Simulation summary

Compound; Space group; System; Theory; Remark; Result
NaTlSeTe; I2_12_12_1, no. 24; -; PBEsol; doubtful; "mean clamped-ion dielectric constant 7.787; mean long-wavelength refractive index 2.791"
Sc2InAl2N5; C2/m; +1% biaxial strain in the (001) plane; r2SCAN+D3(BJ)-ATM; -; "mean clamped-ion dielectric constant 7.080; mean long-wavelength refractive index 2.661"
CdZn7Se2Te6; Pmm2, no. 25; (010) biaxial strain, ε = +1.6%; PBEsol; doubtful; "mean clamped-ion dielectric constant 8.952; mean long-wavelength refractive index 2.992"
CsBe4P3; P4/mmm, no. 123; -; PBEsol; doubtful; "mean clamped-ion dielectric constant 8.694; mean long-wavelength refractive index 2.949"
La2NSeF; C2/m, no. 12; -; r²SCAN; -; "mean clamped-ion dielectric constant 5.597; mean long-wavelength refractive index 2.366"
Ti2Pt2GeSi; P-4m2, no. 115; -; PBEsol; doubtful; "mean clamped-ion dielectric constant 18.52; mean long-wavelength refractive index 4.304"
LuBiO4; P2_1/c, no. 14; -; r2SCAN+D3(BJ); doubtful; "mean clamped-ion dielectric constant 5.663; mean long-wavelength refractive index 2.380"
K3LuBr6; C2/m, no. 12; at the lattice parameters of K3LaBr6; r2SCAN+D3(BJ)-ATM; -; "mean clamped-ion dielectric constant 2.540; mean long-wavelength refractive index 1.594"
Mg2CdZnSe4; P3m1, no. 156; -; PBEsol; doubtful; "mean clamped-ion dielectric constant 5.999; directionally averaged lattice thermal conductivity κL at 300 K 5.472 W/m·K; lattice thermal conductivity perpendicular to the c axis at 300 K 6.361 W/m·K; lattice thermal conductivity in the c direction at 300 K 3.693 W/m·K; κl,avg (300 K, no isotope scattering) 5.671 W/m·K; mean long-wavelength refractive index 2.449"
CaGeTe2; P1, no. 1; -; PBEsol; doubtful; "mean clamped-ion dielectric constant 16.24; mean long-wavelength refractive index 4.030"